{"formula": "As2Te3(201)/ZnIn2Te4(100) heterostructure", "xc": "r2SCAN+rVV10 with HSE06 band edges", "hole barrier from As2Te3 into ZnIn2Te4 [eV]": 0.30, "electron barrier from ZnIn2Te4 into As2Te3 [eV]": -0.48}
{"formula": "monoclinic HfZrO4(10-2) [ferroelectric hafnia (210)]/Nb2O5(100) heterostructure", "xc": "r2SCAN+rVV10 with HSE06 band edges", "hole barrier from HfZrO4 into Nb2O5 [eV]": 0.68, "electron barrier from Nb2O5 into HfZrO4 [eV]": 2.29}
{"formula": "P63/mmc WSe2(0001) on R-3m CuAlO2(01-12)", "xc": "r2SCAN+rVV10 with HSE06 band edges", "hole barrier from WSe2 into CuAlO2 [eV]": 0.677, "electron barrier from CuAlO2 into WSe2 [eV]": -1.40}
{"formula": "Pnma YAlO3(001) on Pm-3m BaSnO3(110), fit 2", "xc": "r2SCAN+rVV10 with HSE06 band edges", "hole barrier from YAlO3 into BaSnO3 [eV]": -0.127, "electron barrier from BaSnO3 into YAlO3 [eV]": 4.64}
{"formula": "InGaZnO4(11-20)/ZnPtF6(01-12) heterostructure", "xc": "r2SCAN+rVV10 with HSE06 band edges", "hole barrier from InGaZnO4 into ZnPtF6 [eV]": 1.32, "electron barrier from ZnPtF6 into InGaZnO4 [eV]": 0.0405}
{"formula": "BiNbO4(010)/Ca3Ti2O7(110) heterostructure", "xc": "r2SCAN+rVV10 with HSE06 band edges", "hole barrier from BiNbO4 into Ca3Ti2O7 [eV]": 0.402, "electron barrier from Ca3Ti2O7 into BiNbO4 [eV]": 0.511}
{"formula": "NdGaO3(100)/GdScO3(100) heterostructure", "xc": "r2SCAN+rVV10 with HSE06 band edges", "remark": "4f levels left out", "hole barrier from NdGaO3 into GdScO3 [eV]": -0.15, "electron barrier from GdScO3 into NdGaO3 [eV]": -0.76}
{"formula": "RbHoS2(10-14)/Ge(110) heterostructure", "xc": "r2SCAN+rVV10 with HSE06 band edges", "remark": "4f levels left out", "hole barrier from RbHoS2 into Ge [eV]": -2.01, "electron barrier from Ge into RbHoS2 [eV]": 0.478}
{"formula": "F-43m ZnS(110) on P63mc MgTe(11-20)", "xc": "r2SCAN+rVV10 with HSE06 band edges", "hole barrier from ZnS into MgTe [eV]": -0.580, "electron barrier from MgTe into ZnS [eV]": -0.289}
{"formula": "I4mm BaSrTi2O6(100) [perovskite (110)] on P21/c LaTaO4(100)", "xc": "r2SCAN+rVV10 with HSE06 band edges", "hole barrier from BaSrTi2O6 into LaTaO4 [eV]": 0.38, "electron barrier from LaTaO4 into BaSrTi2O6 [eV]": -1.31}
{"formula": "CuGaSe2(110)/CuInS2(110) heterostructure", "xc": "r2SCAN+rVV10 with dielectric-dependent hybrid r2SCAN band edges", "hole barrier from CuGaSe2 into CuInS2 [eV]": 0.21}
{"formula": "MgI2(0001)/HfSe3(001) heterostructure", "xc": "r2SCAN+rVV10 with HSE06 band edges", "hole barrier from MgI2 into HfSe3 [eV]": -1.16, "electron barrier from HfSe3 into MgI2 [eV]": 2.16}